First-principles data

Compound  Space group  Theory  Result
tetragonal Ir8Pt2Be3Ga7  P4mm, tetragonal  DFT-r2SCAN  conventional cell volume 262.4 Å³; number of atoms in the cell 20
LaMn2AlGaC  P4mm  DFT (LDA)  conventional cell volume 85.28 Å³; number of formula units Z 1
monoclinic K2CaCu2Ge2Se6  C2, monoclinic  DFT-r2SCAN  conventional cell volume 713.2 Å³; number of formula units Z 2
orthorhombic HgZn3STe3  Amm2, orthorhombic  Stillinger-Weber (force field)  conventional cell volume 438.2 Å³; number of atoms in the cell 16